Simulation summary

trigonal lanthanum yttrium oxide (LaYO3) in P-3m1, at 7.5 GPa by r2SCAN → lowest optical-branch frequency at the BZ center (negative for an imaginary mode) 85.26 1/cm, direction-averaged lattice contribution to the thermal conductivity at 300 K 6.335 W/(m·K), phonon thermal conductivity perpendicular to the c-axis at 300 K 6.284 W/(m·K), c-axis component of the lattice thermal conductivity tensor at 300 K 6.439 W/(m·K), Tr(κ_L)/3 at 300 K with zero isotopic mass variance 6.338 W/(m·K)
tetragonal YNi3Ga4 in P4/mmm by r2SCAN (remark: metallic, and in good metals electrons carry most of the heat) → bulk-to-shear modulus ratio 3.12, longitudinal elastic wave velocity (v_l) 4.88 km/s, sound velocity v_T (shear mode) 2.31 km/s, v_m 2.60 km/s, Debye temperature θ_D 310 K, amorphous limit of the lattice thermal conductivity 0.85 W/(m·K)
interface of InSb with CdMgTe (Cd fraction 0.25) on InSb(110) by HSE06 + SOC → VBO (InSb − Cd0.25Mg0.75Te) 1.301 eV, computed E_g(InSb) 0.077 eV, computed E_g(Cd0.25Mg0.75Te) 2.403 eV
monoclinic Cs2MnPu2Se6 in C2/m by r²SCAN+rVV10 → Mn magnetic moment 4.30 Bohr magnetons, Pu magnetic moment 4.34 Bohr magnetons
trigonal barium zincate (BaZnO2) in P3_121, Zn 2p3/2 core electrons by HSE06 → binding energy below the valence band edge 1016.43 eV
orthorhombic Cs2SnAs2 in Ibam by GW (G₀W₀@r²SCAN) → computed E_g (direct) 2.31 eV, quasiparticle weight at the valence band maximum 0.75, renormalisation factor Z at the conduction-band minimum 0.80, bandgap calculated with spin–orbit coupling (SOC) 2.02 eV, computed direct gap E_g,dir with spin-orbit coupling included 2.32 eV
hexagonal YCo4B (10-11) surface in P6/mmm, outermost layer half a plane of Y, subsurface Co by r2SCAN → work function φ 3.77 eV
glassy gallium-silicon-arsenic-tellurium-selenium (8 at.% Ga, 5 at.% Si, 47 at.% As, 8 at.% Te and 32 at.% Se) by a learned potential → density (d) 4.448 g/cm^3, number density 34.486 atoms/nm³, mean coordination number (MCN) 2.796